First-principles data

| Compound | Symmetry | Case | Method | Result |
|---|---|---|---|---|
| Pb4Hg2S3Se3 | C2/m | - | r²SCAN-L | density of states within about 0.4 eV of the Fermi level 0.110 states/eV per atom |
| La$_{6}$N$_{3}$SeS$_{2}$ | C2/m | - | DFT-r2SCAN | bulk modulus 100 GPa |
| K$_{2}$YPuO$_{6}$ | Fm$\bar{3}$m | - | DFT-r2SCAN | sizes of spin moments (with spin-orbit coupling, Pu) 1.07 μB |
| interface of In$_{x}$Al$_{1-x}$As (x = 0.4375) with In$_{x}$Al$_{1-x}$P (x = 0.4375), coherently strained to (001)-oriented In$_{0.875}$Ga$_{0.125}$P | - | - | HSE06 + SOC | hole barrier from the first layer into the second 0.320 eV; theoretical first layer's gap 1.600 eV; theoretical second layer's gap 1.840 eV |
| HfZrO$_{4}$ | Pc | Sc$_\text{Hf}$–Ta$_\text{Hf}$, ordered alloy | DFT-HSE06 | binding energy (positive if they attract) (Sc_Hf(0) + Ta_Hf(+1) → Sc_Hf–Ta_Hf(+1)) 0.07 eV; binding energy (positive if they attract) (Sc_Hf(-1) + Ta_Hf(+1) → Sc_Hf–Ta_Hf(0)) 0.21 eV; binding energy (positive if they attract) (Sc_Hf(-1) + Ta_Hf(0) → Sc_Hf–Ta_Hf(-1)) 0.04 eV |
| pyrite-type OsTe$_{2}$ | - | - | DFT-r2SCAN | permittivity at 633 nm (ε1) 24; permittivity at 633 nm (ε2) 3.8 |
| Gd(SO$_{4}$)(OH) | P2$_{1}$/c | (10$\bar{1}$) facet, O (out of O$_{4}$H$_{2}$) termination above O (out of GdO), S, O, Gd (out of GdO), O, O$_{3}$H$_{2}$ (out of O$_{4}$H$_{2}$) and O | DFT-r2SCAN | moment within spheres of topmost atoms (Gd) 6.84 μB |
| low quartz (SiO$_{2}$) | - | B$_\text{Si}$–F$_\text{O}$ | DFT-r2SCAN | lowest energy found relative to the nearest pair (charge 0, 3.53 Å apart) 2.21 eV; lowest energy found relative to the nearest pair (charge 0, 3.62 Å apart) 2.43 eV |